Calculated properties

## V2FeNi5 [Pbam]
r2SCAN results
unit cell volume: 178.1 Å³
number of formula units Z: 2
volume per atom: 11.13 Å³

## monoclinic Li1 Mo4 O8 [P2, no. 3]
r2SCAN+U results
volume of the unit cell: 143.1 Å³
number of atoms in the cell: 13

## monoclinic Cu3 O4 Sn1 [Pc, no. 7]
PBEsol results
unit cell volume (Z = 2): 193.9 Å³

## beta-copper(I) tetraiodomercurate(II)
r2SCAN+D4 results
unit cell volume: 456.1 Å³
number of formula units Z: 2